First-principles data

## NiV₄Zn [P4/mmm]
PET-OMat-S (machine-learned potential) results
unit cell volume (6 atoms): 78.14 Å³

## CSi₅ [Imm2]
DFT-r2SCAN results
unit cell volume: 195.8 Å³
number of formula units Z: 2

## CuZn2Al [Pmmn]
DFT-r2SCAN results
cell volume V: 108.6 Å³
number of formula units Z: 2

## SnS [Pnma]
DFT-PBEsol results
volume of the unit cell (8 atoms): 187.2 Å³

## cubic double perovskite Ba₂BiO₆Ta
DFT-PBE results
unit cell volume: 652.7 Å³
number of formula units Z: 4
volume per atom: 16.32 Å³

## Fe₆Sc₂Y [I4₁/amd]
DFT-r2SCAN results
unit cell volume (36 atoms): 549.4 Å³

## C₆HfMo₂Si₃ [P3m1]
PET-OMat-S (machine-learned potential) results
conventional cell volume (Z = 1): 146.4 Å³

## LuY17Ir6O36 [P1]
r²SCANh results
unit cell volume: 815.4 Å³
number of formula units Z: 1
volume per atom: 13.59 Å³

## Al₃AsNP [P3m1]
DFT-PBEsol results
volume of the unit cell (Z = 1): 105.7 Å³

## BeBr₆CuRb₂ [P2₁/m]
r²SCAN+rVV10 results
cell volume (Z = 2): 614.8 Å³
volume per atom: 30.74 Å³

## alpha-cristobalite O₂Si [P4₁2₁2]
non-SCC DFTB (tight binding) results
unit cell volume (12 atoms): 162.2 Å³

## Hf₂S₃ [C2/m]
DFT-r2SCAN results
unit-cell volume (Z = 4): 395.4 Å³

## fluorite-type Al₂Cu [Fm3̄m]
PET-OMAD-S (machine-learned potential) results
unit cell volume (Z = 4): 188.0 Å³
volume per atom: 15.66 Å³

## H₆K₂Nb [P6̄2m]
DFT-r2SCAN results
unit-cell volume (Z = 1): 108.8 Å³
volume per atom: 12.09 Å³

## Cs2NpTa3O12 [R-3m]
DFT-r2SCAN results
unit cell volume (hexagonal axes): 894.2 Å³
number of formula units Z: 3
volume per atom: 16.56 Å³

## InNbS₄ [P2/c]
r²SCAN+D3(BJ)-ATM results
volume of the conventional unit cell: 256.8 Å³
number of formula units Z: 2
volume per atom: 21.40 Å³

## IrO₆Ru₂ [P3̄m1]
DFT (LDA) results
conventional cell volume: 82.15 Å³
number of formula units Z: 1
volume per atom: 9.128 Å³

## rocksalt CCr
DFT-PBEsol results
volume of the unit cell (Z = 4): 65.84 Å³

## CeCs₄S₈Y₃ [R3̄m]
r²SCAN+rVV10 results
cell volume (hexagonal axes): 1409 Å³
number of formula units Z: 3

## AgPt₂Ru [P3m1]
DFT-r2SCAN results
unit cell volume: 61.30 Å³
number of formula units Z: 1

## Co₂Cr₂Na₃O₈ [Pmmn]
PBE+U results
cell volume V: 326.1 Å³
number of formula units Z: 2
volume per atom: 10.87 Å³

## Au₆CuZn₂ [P1̄]
PET-MAD-S 1.6 (machine-learned potential) results
remark: doubtful
volume of the conventional unit cell: 145.9 Å³
number of formula units Z: 1
volume per atom: 16.21 Å³

## AgPd [Fddd]
optB86b-vdW results
conventional cell volume: 254.5 Å³
number of formula units Z: 8

## Ti8C2N5 [Immm]
DFT-r2SCAN results
volume of the unit cell: 307.5 Å³
number of atoms in the cell: 30